Computed values

Y2Hf2N3 (yttrium hafnium nitride) in C2/m by r2SCAN meta-GGA => area of the smallest interface cell matching the ZnO(0001) substrate to within 2% 118 Å², epitaxial strain on ZnO(0001) (best simple match) 4.0 %